{"formula": "interface between Co (0001) and Sr-ended orthorhombic perovskite-structured SrSnO₃ (010)", "xc": "r2SCAN+rVV10", "remark": "this method failed a lab check: a work of adhesion's change between two substrates", "ideal work of separation (W_sep) [J m-2]": 1.35, "interfacial work of adhesion (bounded above by 2γ of the metal) [J m-2]": 1.35, "equilibrium contact angle [degrees]": 118}
{"formula": "orthorhombic Ga₆Ir₅", "sg": "#71", "xc": "r2SCAN", "Ir 5d electron count per atom (filled states)": 8.1, "Ir 5d-band center vs. E_F (occupied states) [eV]": -3.36, "Ga 4s electron count per atom (filled states)": 1.0, "Ga 4s-band center vs. E_F (occupied states) [eV]": -8.22, "Ga 4p electron count per atom (filled states)": 2.1, "Ga 4p-band center vs. E_F (occupied states) [eV]": -5.03}